crystal; space group; theory; Neel temperature without 4f moments [K]; mean field temperature without 4f moments [K]; Curie Weiss temperature without 4f moments [K]; magnon bandwidth [meV]; fastest magnon speed [km/s]; slowest magnon speed [km/s]
huntite-type SmFe3(BO3)4; -; r2SCAN+U; 37; 66; -107; 8.3; 3.2; 2.2
Pr2CoPtO6; P21/c; r2SCAN+U; 7.5; 11; -2.5; 2.7; 1.2; 0.40